Calculated properties

Crystal  Symmetry  Method  Result
Sr5PbO6  #12  r²SCAN  first-neighbor distance r(Sr–O) 2.53 angstrom; first-neighbor distance r(Pb–O) 2.63 angstrom
Rb3OsO4(OH)2  P21/m  r²SCAN  first-neighbor distance r(O–H) 0.97 angstrom; first-neighbor distance r(Os–O) 1.77 angstrom; first-neighbor distance r(Rb–O) 2.76 angstrom